According to PBEsol, 3R-CuGaO2 has a cell volume (hexagonal axes) of 131.3 Å³ and a number of atoms in the cell of 12.
According to HSE06, Ta3VCo2 (space group Fmm2) has a unit-cell volume (Z = 4) of 349.1 Å³.
According to r2SCAN, perovskite KZnF3 (space group #221) has a unit cell volume (Z = 1) of 66.43 Å³.
At the PET-OMAD-S (machine-learned potential) level, LaRh4Ge2 (space group #136) shows a conventional cell volume (14 atoms) of 230.5 Å³.
According to HSE06, MgY3GaSi (space group I4/mmm) has a unit cell volume of 567.8 Å³ and a number of atoms in the cell of 24.
At the r2SCAN level, Gd2Si2O7 (space group #62) shows a unit cell volume of 582.1 Å³ and a number of atoms in the cell of 44.
According to r2SCAN, CaMgSc4In6 (space group C2/m) has a unit-cell volume of 558.5 Å³ and a number of atoms in the cell of 24.
At the LDA level, V4TaC5 (space group I4/mmm) shows a volume of the conventional unit cell (Z = 2) of 183.2 Å³ and a volume per atom of 9.162 Å³.